Calculated properties

When NaMgCrCl6 [P-31c] is calculated with HSE06, the maximum absolute local magnetic moment on Cr (atomic-sphere integration) is 2.77 Bohr magnetons.

When MoAc2YO6 [P21/c] is calculated with HSE06, the maximum absolute local magnetic moment on Mo (atomic-sphere integration) is 1.72 Bohr magnetons.

When Cu2Pb2Cl7 [C2/m] is calculated with HSE06, the maximum absolute local magnetic moment on Cu (atomic-sphere integration) is 0.36 Bohr magnetons and the maximum absolute local magnetic moment on Cl (atomic-sphere integration) is 0.11 Bohr magnetons.

When Cr2ErSmO8 [F222] is calculated with HSE06 (remark: 4f moments left out), the maximum absolute local magnetic moment on Cr (atomic-sphere integration) is 0.79 Bohr magnetons.

We ran HSE06 on LaY3Mo4O14 [P-1] and found that its maximum absolute local magnetic moment on Mo (atomic-sphere integration) is 1.14 Bohr magnetons.

When V3AuAg2S6 [P-62m] is calculated with HSE06, the maximum absolute local magnetic moment on V (atomic-sphere integration) is 1.26 Bohr magnetons.

We ran HSE06 on V4O5(AsO4)2 [P1] and found that its maximum absolute local magnetic moment on V (atomic-sphere integration) is 0.80 Bohr magnetons and its maximum absolute local magnetic moment on O (atomic-sphere integration) is 0.12 Bohr magnetons.

When Ti2KF7 [P2/m] is calculated with HSE06, the maximum absolute local magnetic moment on Ti (atomic-sphere integration) is 0.74 Bohr magnetons.

We ran HSE06 on trippkeite copper(II) metaarsenite and found that its maximum absolute local magnetic moment on Cu (atomic-sphere integration) is 0.76 Bohr magnetons and its maximum absolute local magnetic moment on O (atomic-sphere integration) is 0.11 Bohr magnetons.

When Rh2InBa3O9 [P63/mmc] is calculated with HSE06, the maximum absolute local magnetic moment on Rh (atomic-sphere integration) is 0.77 Bohr magnetons and the maximum absolute local magnetic moment on O (atomic-sphere integration) is 0.16 Bohr magnetons.

When Mo4GaSe4S4 [F-43m] is calculated with HSE06, the maximum absolute local magnetic moment on Mo (atomic-sphere integration) is 0.20 Bohr magnetons.

When SrCu2(BO3)2 [I-42m] is calculated with HSE06, the maximum absolute local magnetic moment on Cu (atomic-sphere integration) is 0.73 Bohr magnetons.

We ran HSE06 on AlCoAg2F7 [P-1] and found that its maximum absolute local magnetic moment on Co (atomic-sphere integration) is 2.66 Bohr magnetons.

When Cu3(TeO3)2F2 [C2/m] is calculated with HSE06, the maximum absolute local magnetic moment on Cu (atomic-sphere integration) is 0.77 Bohr magnetons.

When CrBaF4 [I4/mcm] is calculated with HSE06, the maximum absolute local magnetic moment on Cr (atomic-sphere integration) is 3.06 Bohr magnetons.

We ran HSE06 on Tc2NiBa4O12 [R-3m] and found that its maximum absolute local magnetic moment on Ni (atomic-sphere integration) is 1.74 Bohr magnetons.

We ran HSE06 on Sr2Pb2YCu3O8 [Pmna] and found that its maximum absolute local magnetic moment on Cu (atomic-sphere integration) is 0.68 Bohr magnetons.

We ran HSE06 on AuMnAg2Cl8 [P-1] and found that its maximum absolute local magnetic moment on Mn (atomic-sphere integration) is 3.79 Bohr magnetons.

We ran HSE06 on manganese niobate (MnNb2O6) [C2/m] and found that its maximum absolute local magnetic moment on Mn (atomic-sphere integration) is 4.21 Bohr magnetons.

We ran HSE06 on Ag3KF6 [Cmmm] and found that its maximum absolute local magnetic moment on Ag (atomic-sphere integration) is 0.56 Bohr magnetons and its maximum absolute local magnetic moment on F (atomic-sphere integration) is 0.11 Bohr magnetons.

When InTi2Cl8 [C2/m] is calculated with HSE06, the maximum absolute local magnetic moment on Ti (atomic-sphere integration) is 0.45 Bohr magnetons.

When TiFeF6 [P-1] is calculated with HSE06, the maximum absolute local magnetic moment on Fe (atomic-sphere integration) is 3.48 Bohr magnetons.

We ran HSE06 on Fe2MgSbO6 [P1] and found that its maximum absolute local magnetic moment on Fe (atomic-sphere integration) is 3.99 Bohr magnetons.

We ran HSE06 on Ag2BiF6 [C2/m] and found that its maximum absolute local magnetic moment on Ag (atomic-sphere integration) is 0.33 Bohr magnetons and its maximum absolute local magnetic moment on F (atomic-sphere integration) is 0.11 Bohr magnetons.